In7AlN4P4 (space group P3m1, no. 156) was studied in PET-OMat-S (machine-learned potential) (remark: without LO-TO splitting), where its highest phonon wavenumber at q = 0 (without LO–TO splitting) equals 527 cm-1.

Within r²SCAN+U+rVV10 shifted to the HSE06 gap, RbCoBr2F (space group P21/m, no. 11) is found to have a photon energy at which the direct absorption coefficient reaches 1 μm⁻¹ of 4.33 eV, a calculated E_onset − Eg of 0.23 eV, a photon energy at which the direct absorption coefficient reaches 10 μm⁻¹ of 4.91 eV, a direct contribution to the absorption coefficient at 589 nm of 0.00 per μm and a maximum theoretical PV efficiency for a 0.5-micrometer-thick absorber (direct absorption only) of 0.0 %.

Within r2SCAN, V4Fe4Ir5 (space group I4/m, no. 87) is found to have a calculated Eg^SOC of 0.00 eV.

Within r²SCAN+SOC, electron transport in yavapaiite-type BaSn(PO4)2 is found to have a thermoelectric power at 900 K and a carrier density of 1e+18 cm⁻³ of -594 μV K⁻¹, a thermoelectric power at 900 K and a carrier density of 1e+19 cm⁻³ of -397 μV K⁻¹, a thermoelectric power at 900 K and a carrier density of 1e+20 cm⁻³ of -210 μV K⁻¹ and a thermoelectric power at 900 K and a carrier density of 1e+21 cm⁻³ of -83 μV K⁻¹.

Within r2SCAN, Na2Cu3Ge4O12 (space group P-1, no. 2) is found to have a lattice vibrational free energy at 50 K of 69 meV atom⁻¹, a lattice vibrational free energy at 100 K of 67 meV atom⁻¹, a lattice vibrational free energy at 200 K of 57 meV atom⁻¹, a lattice vibrational free energy at 298 K of 40 meV atom⁻¹, a lattice vibrational free energy at 600 K of -49 meV atom⁻¹ and a lattice vibrational free energy at 1000 K of -221 meV atom⁻¹.

Within r2SCAN, AuSi (space group C2/m, no. 12) is found to have a volume-normalised absorption cross-section of a small spherical particle in water over 400–700 nm of 7.8 μm²/μm³ and a volume-normalised absorption cross-section of a small spherical particle in water over 700–1350 nm of 4.5 μm²/μm³.

Li4Pa3NpTe8 (space group R-3m, no. 166) was studied in r²SCAN+rVV10, where its minimum lithium–tellurium bond distance d_min equals 3.00 Å, its minimum protactinium–tellurium bond distance d_min equals 3.12 Å and its minimum neptunium–tellurium bond distance d_min equals 3.13 Å.

Within r2SCAN, the (110) surface of Ca3Bi4 (space group Fdd2) is found to have an E_surf of 0.51 J m⁻².